DFT results

Task: estimate the r²SCAN+U result for InSnMoO₆ in P4₂nm.
Answer: main component Vzz of the EFG tensor at In 8.07 ×10²¹ V/m², EFG asymmetry (In) 0.70, magnitude of CQ(In) 151 MHz, max. NQR freq. (In) 24.1 MHz, main component Vzz of the EFG tensor at Sn 8.32 ×10²¹ V/m² and EFG asymmetry (Sn) 0.69

Q: What does DFT-r2SCAN give for Ti2Al in Cmcm?
A: The main component Vzz of the EFG tensor at Al is 2.13 ×10²¹ V/m², the EFG asymmetry (Al) is 0.05, the magnitude of CQ(Al) is 7.56 MHz and the max. NQR freq. (Al) is 2.27 MHz.

Task: estimate the r²SCAN+U+rVV10 result for Tl₂SrCrCl₆ in P1̄.
Answer: main component Vzz of the EFG tensor at Cr -6.94 ×10²¹ V/m², EFG asymmetry (Cr) 0.03, magnitude of CQ(Cr) 25.2 MHz and max. NQR freq. (Cr) 12.6 MHz

Q: What does r²SCAN+rVV10 give for BiInS₃ in P2₁/m?
A: The main component Vzz of the EFG tensor at Bi is 11.8 ×10²¹ V/m², the EFG asymmetry (Bi) is 0.34, the magnitude of CQ(Bi) is 121 MHz, the max. NQR freq. (Bi) is 19.9 MHz, the main component Vzz of the EFG tensor at In is 3.50 ×10²¹ V/m² and the EFG asymmetry (In) is 0.60.

Q: What does DFT-r2SCAN give for Cr₂Pt₅Al in Pbam?
A: The main component Vzz of the EFG tensor at Cr is 0.40 ×10²¹ V/m², the EFG asymmetry (Cr) is 0.04, the magnitude of CQ(Cr) is 1.46 MHz, the max. NQR freq. (Cr) is 0.728 MHz, the main component Vzz of the EFG tensor at Al is 1.38 ×10²¹ V/m² and the EFG asymmetry (Al) is 0.10.

Task: estimate the DFT-r2SCAN result for Na₂Au₃TlAs₂ in R3̄m.
Answer: main component Vzz of the EFG tensor at Na 0.01 ×10²¹ V/m², EFG asymmetry (Tl) 0.00 and EFG asymmetry (As) 0.00

Task: estimate the DFT-r2SCAN result for ScAu₂ in I4/mmm.
Answer: main component Vzz of the EFG tensor at Sc -0.13 ×10²¹ V/m², EFG asymmetry (Sc) 0.00, magnitude of CQ(Sc) 0.674 MHz and max. NQR freq. (Sc) 0.144 MHz

Q: What does r²SCAN+U+rVV10 give for K3CoBr6 in P21/c?
A: The main component Vzz of the EFG tensor at Co is 16.0 ×10²¹ V/m², the EFG asymmetry (Co) is 0.55, the magnitude of CQ(Co) is 163 MHz and the max. NQR freq. (Co) is 33.8 MHz.

Q: What does DFT-r2SCAN give for V₅Ga₂Ge in I4/mcm?
A: The main component Vzz of the EFG tensor at Ga is -3.50 ×10²¹ V/m², the EFG asymmetry (Ga) is 0.06, the magnitude of CQ(Ga) is 14.5 MHz, the max. NQR freq. (Ga) is 7.23 MHz, the main component Vzz of the EFG tensor at Ge is 2.17 ×10²¹ V/m² and the EFG asymmetry (Ge) is 0.00.

Q: What does DFT-r2SCAN give for Th₂TlH₄ in I4/mcm?
A: The main component Vzz of the EFG tensor at Th is -14.2 ×10²¹ V/m², the EFG asymmetry (Th) is 0.39, the magnitude of CQ(Th) is 1066 MHz, the max. NQR freq. (Th) is 311 MHz, the main component Vzz of the EFG tensor at Tl is 34.8 ×10²¹ V/m² and the EFG asymmetry (Tl) is 0.00.

Q: What does r²SCAN+rVV10 give for K₂SrCeSe₄ in P2/m?
A: The main component Vzz of the EFG tensor at Sr is 2.73 ×10²¹ V/m², the EFG asymmetry (Sr) is 0.57, the magnitude of CQ(Sr) is 20.1 MHz, the max. NQR freq. (Sr) is 3.27 MHz, the main component Vzz of the EFG tensor at Ce is 8.16 ×10²¹ V/m² and the EFG asymmetry (Ce) is 0.91.

Task: estimate the r²SCAN+rVV10 result for CsInAl₂Cl₈ in R3̄.
Answer: main component Vzz of the EFG tensor at Cs -4.54 ×10²¹ V/m², EFG asymmetry (Cs) 0.00, magnitude of CQ(Cs) 0.377 MHz, max. NQR freq. (Cs) 0.081 MHz, main component Vzz of the EFG tensor at In 0.28 ×10²¹ V/m² and EFG asymmetry (In) 0.00

Q: What does r²SCAN+rVV10 give for Y₄ZnSe₂ in C2/m?
A: The main component Vzz of the EFG tensor at Zn is 8.00 ×10²¹ V/m², the EFG asymmetry (Zn) is 0.67, the magnitude of CQ(Zn) is 23.6 MHz, the max. NQR freq. (Zn) is 6.59 MHz, the main component Vzz of the EFG tensor at Se is 3.30 ×10²¹ V/m² and the EFG asymmetry (Se) is 0.23.

Task: estimate the DFT-r2SCAN result for Sc₃AsTe₂ in C2/m.
Answer: main component Vzz of the EFG tensor at As 0.20 ×10²¹ V/m², EFG asymmetry (As) 0.59, magnitude of CQ(As) 1.47 MHz and max. NQR freq. (As) 0.778 MHz

Task: estimate the r²SCAN+U result for Ca₂CeMoO₆ in P2₁/c.
Answer: main component Vzz of the EFG tensor at Ca -2.72 ×10²¹ V/m², EFG asymmetry (Ca) 0.63, magnitude of CQ(Ca) 2.68 MHz, max. NQR freq. (Ca) 0.550 MHz, main component Vzz of the EFG tensor at Mo -11.6 ×10²¹ V/m² and EFG asymmetry (Mo) 0.21

Q: What does r²SCAN+rVV10 give for C₅H₁₈Cl₃N₅O₃RuS in P2₁?
A: The main component Vzz of the EFG tensor at Ru is -9.45 ×10²¹ V/m², the EFG asymmetry (Ru) is 0.90, the magnitude of CQ(Ru) is 105 MHz, the max. NQR freq. (Ru) is 28.3 MHz, the main component Vzz of the EFG tensor at S is -9.91 ×10²¹ V/m² and the EFG asymmetry (S) is 0.07.

Task: estimate the DFT-r2SCAN result for La₃Mg₂Ga₉ in Immm.
Answer: main component Vzz of the EFG tensor at Mg 0.34 ×10²¹ V/m², EFG asymmetry (Mg) 0.47, magnitude of CQ(Mg) 1.64 MHz and max. NQR freq. (Mg) 0.472 MHz

Q: What does r²SCAN+U give for Cs₂CaPuCl₆ in Fm3̄m?
A: The main component Vzz of the EFG tensor at Cs is -0.023 ×10²¹ V/m², the EFG asymmetry (Cs) is 0.00, the magnitude of CQ(Cs) is 0.0019 MHz, the max. NQR freq. (Cs) is 0.0004 MHz, the main component Vzz of the EFG tensor at Ca is -0.067 ×10²¹ V/m² and the EFG asymmetry (Ca) is 0.00.

Task: estimate the DFT-r2SCAN result for HfZr₅In₆ in Immm.
Answer: main component Vzz of the EFG tensor at Hf 15.1 ×10²¹ V/m², EFG asymmetry (Hf) 0.00, magnitude of CQ(Hf) 1229 MHz and max. NQR freq. (Hf) 263 MHz

Task: estimate the DFT-r2SCAN result for La12InSi6 in Im-3.
Answer: main component Vzz of the EFG tensor at La 10.9 ×10²¹ V/m², EFG asymmetry (La) 0.49, magnitude of CQ(La) 54.5 MHz, max. NQR freq. (La) 11.4 MHz, main component Vzz of the EFG tensor at In 0.00 ×10²¹ V/m² and main component Vzz of the EFG tensor at Si -1.96 ×10²¹ V/m²

Task: estimate the DFT-r2SCAN result for K₂NaTlF₆ in Fm3̄m.
Answer: main component Vzz of the EFG tensor at K 0.00 ×10²¹ V/m², main component Vzz of the EFG tensor at Na 0.00 ×10²¹ V/m², main component Vzz of the EFG tensor at Tl 0.00 ×10²¹ V/m², main component Vzz of the EFG tensor at F 8.26 ×10²¹ V/m² and EFG asymmetry (F) 0.00

Task: estimate the DFT-r2SCAN result for La₂CuAu₂ in C2/m.
Answer: main component Vzz of the EFG tensor at Cu 6.40 ×10²¹ V/m², EFG asymmetry (Cu) 0.32, magnitude of CQ(Cu) 34.1 MHz and max. NQR freq. (Cu) 17.3 MHz

Q: What does r²SCAN+U give for Sr₂CrRuO₆ in C2/m?
A: The main component Vzz of the EFG tensor at Sr is -1.27 ×10²¹ V/m², the EFG asymmetry (Sr) is 0.52, the magnitude of CQ(Sr) is 9.40 MHz, the max. NQR freq. (Sr) is 1.53 MHz, the main component Vzz of the EFG tensor at Cr is -0.20 ×10²¹ V/m² and the EFG asymmetry (Cr) is 0.75.

Q: What does r²SCAN+U give for manganese(II) tungstate in I4̄m2?
A: The main component Vzz of the EFG tensor at Mn is 6.17 ×10²¹ V/m², the EFG asymmetry (Mn) is 0.00, the magnitude of CQ(Mn) is 49.2 MHz, the max. NQR freq. (Mn) is 14.8 MHz, the main component Vzz of the EFG tensor at W is -24.2 ×10²¹ V/m² and the EFG asymmetry (W) is 0.00.

Q: What does DFT-r2SCAN give for CaSO3 in P21/c?
A: The main component Vzz of the EFG tensor at Ca is -1.96 ×10²¹ V/m², the EFG asymmetry (Ca) is 0.74, the magnitude of CQ(Ca) is 1.93 MHz, the max. NQR freq. (Ca) is 0.390 MHz, the main component Vzz of the EFG tensor at S is -20.9 ×10²¹ V/m² and the EFG asymmetry (S) is 0.03.

Q: What does r²SCAN+rVV10 give for La₆ReCl₁₀ in P1?
A: The main component Vzz of the EFG tensor at Re is -73.5 ×10²¹ V/m², the EFG asymmetry (Re) is 0.75, the magnitude of CQ(Re) is 3448 MHz and the max. NQR freq. (Re) is 950 MHz.

Q: What does r²SCAN+rVV10 give for Mn₂Te₂Se in R3̄m?
A: The main component Vzz of the EFG tensor at Mn is 0.03 ×10²¹ V/m², the main component Vzz of the EFG tensor at Te is -13.3 ×10²¹ V/m², the EFG asymmetry (Te) is 0.00, the main component Vzz of the EFG tensor at Se is 4.82 ×10²¹ V/m² and the EFG asymmetry (Se) is 0.00.

Q: What does DFT-r2SCAN give for LaRuIrGe2 in I-4m2?
A: The main component Vzz of the EFG tensor at Ge is 6.68 ×10²¹ V/m², the EFG asymmetry (Ge) is 0.35, the magnitude of CQ(Ge) is 31.6 MHz and the max. NQR freq. (Ge) is 5.22 MHz.

Q: What does r²SCAN+U+rVV10 give for Ag4CuCl7 in Cm?
A: The main component Vzz of the EFG tensor at Cu is 14.8 ×10²¹ V/m², the EFG asymmetry (Cu) is 0.05, the magnitude of CQ(Cu) is 78.8 MHz and the max. NQR freq. (Cu) is 39.4 MHz.

Q: What does DFT-r2SCAN give for Zr2V3Co in R-3m?
A: The main component Vzz of the EFG tensor at Zr is -4.64 ×10²¹ V/m², the EFG asymmetry (Zr) is 0.00, the magnitude of CQ(Zr) is 19.7 MHz, the max. NQR freq. (Zr) is 5.92 MHz, the main component Vzz of the EFG tensor at V is 0.64 ×10²¹ V/m² and the EFG asymmetry (V) is 0.72.

Q: What does DFT-r2SCAN give for CaNiAl₅ in P4/mmm?
A: The main component Vzz of the EFG tensor at Ca is 0.76 ×10²¹ V/m², the EFG asymmetry (Ca) is 0.00, the magnitude of CQ(Ca) is 0.745 MHz, the max. NQR freq. (Ca) is 0.160 MHz, the main component Vzz of the EFG tensor at Ni is -0.74 ×10²¹ V/m² and the EFG asymmetry (Ni) is 0.00.

Task: estimate the DFT-r2SCAN result for RhIn2Sn in Cmcm.
Answer: main component Vzz of the EFG tensor at Rh -2.53 ×10²¹ V/m², EFG asymmetry (Rh) 0.66, main component Vzz of the EFG tensor at In -3.41 ×10²¹ V/m², EFG asymmetry (In) 0.19, magnitude of CQ(In) 63.6 MHz and max. NQR freq. (In) 10.6 MHz